compound, space group, theory, remark, result
Pd3In, Pm-3m, DFT (PBEsol), -, volume of the unit cell (Z = 1) 62.57 Å³; volume per atom 15.64 Å³
cubic antiperovskite OPbSr3, -, DFT (r2SCAN), -, volume of the unit cell (Z = 1) 138.0 Å³
CrIr5Ti6, "Cmmm, No. 65", DFT (r2SCAN), -, volume of the unit cell (Z = 2) 350.6 Å³
AuIn3Sr4, "Pmm2, No. 25", DFT (r2SCAN), -, volume of the unit cell (Z = 1) 272.7 Å³
Heusler Co2GaV, -, OFR2, -, volume of the unit cell (Z = 4) 184.3 Å³; volume per atom 11.52 Å³
ZnHf2O5, Cmc21, DFT (r2SCAN), -, volume of the unit cell (160 atoms) 1845 Å³
ScPb2NbO6, Amm2, LAK, -, volume of the unit cell (Z = 2) 290.6 Å³
Au2BaSiTe4, "I222, No. 23", DFT (PBEsol), -, volume of the unit cell (Z = 2) 498.3 Å³
CuNiO7P2, "C2, No. 5", r²SCAN+U, -, volume of the unit cell (Z = 2) 233.9 Å³
MgO5WY, "Pbam, No. 55", DFT (r2SCAN), -, volume of the unit cell 385.3 Å³; number of atoms in the cell 32
BaSr3O4, Cmmm, rigid-ion Morse (force field), -, volume of the unit cell 287.0 Å³; number of atoms in the cell 16
Al2GaPSb2, "I-4m2, No. 119", DFT (r2SCAN), -, volume of the unit cell 311.9 Å³; number of formula units Z 2
PrRh2Zn4, "I4/mmm, No. 139", DFT (r2SCAN), -, volume of the unit cell 225.4 Å³; number of atoms in the cell 14
Ag3Al10Cu2Pt, "Amm2, No. 38", MACE-MPA-0 (machine-learned potential), -, volume of the unit cell 499.5 Å³; number of formula units Z 2
Ba3O4Sr, "Pm-3m, No. 221", DFT (PBE), -, volume of the unit cell (8 atoms) 165.0 Å³; volume per atom 20.63 Å³
Nb5Zr4, "P-3m1, No. 164", SG4, -, volume of the unit cell 174.5 Å³; number of formula units Z 1; volume per atom 19.39 Å³
AuLiSrZr, "F-43m, No. 216", DFT (PBEsol), -, volume of the unit cell (Z = 4) 364.2 Å³; volume per atom 22.76 Å³
MgLaYAl, F-43m, DFT (PBEsol), -, volume of the unit cell 416.2 Å³; number of atoms in the cell 16
Cs3KS4, Pmm2, r²SCAN+rVV10, -, volume of the unit cell (8 atoms) 315.8 Å³
HfSb4Zr4, "Cmcm, No. 63", r²SCAN+rVV10, -, volume of the unit cell (Z = 4) 787.7 Å³; volume per atom 21.88 Å³
Br2CY2, "R-3m, No. 166", r²SCAN+rVV10, -, volume of the unit cell (hexagonal axes) 354.3 Å³; number of atoms in the cell 15
As4Ca4HgZn3, "P1, No. 1", DFT (PBEsol), -, volume of the unit cell (12 atoms) 273.5 Å³; volume per atom 22.80 Å³
CaCu3O12Si4, "Im-3, No. 204", DFT (PBEsol), -, volume of the unit cell (Z = 2) 334.4 Å³
AlAsGa4P4, "I-4m2, No. 119", PET-OMAD-S (machine-learned potential), -, volume of the unit cell 413.5 Å³; number of atoms in the cell 20
Pb2Se5Sn4Te, "C2, No. 5", DFT (r2SCAN), "doubtful: the cells may differ in a second way, such as a distortion that only some of them made, so their differences needn't come from the stated change", volume of the unit cell (24 atoms) 703.0 Å³; volume per atom 29.29 Å³
C4F12O5Sb2, "C2/c, No. 15", r²SCAN+D4, -, volume of the unit cell (Z = 4) 1283 Å³; volume per atom 13.95 Å³
HfLa2Se5, "Pnma, No. 62", hybrid DFT (HSE06), -, volume of the unit cell (Z = 4) 793.3 Å³
NbV2Ru6Zn3, Immm, DFT (r2SCAN), -, volume of the unit cell (Z = 2) 328.1 Å³
As2SeS, P1, rev-vdW-DF2, -, volume of the unit cell 289.1 Å³; number of formula units Z 3; volume per atom 24.09 Å³
Mn12P7V2, "P-6, No. 174", DFT (PBE), -, volume of the unit cell 249.3 Å³; number of formula units Z 1
PdGe, P4/nmm, BLYP, -, volume of the unit cell 70.23 Å³; number of atoms in the cell 4; volume per atom 17.56 Å³
CdHg4S2SeTe2, "Cm, No. 8", DFT (r2SCAN), -, volume of the unit cell 603.4 Å³; number of formula units Z 2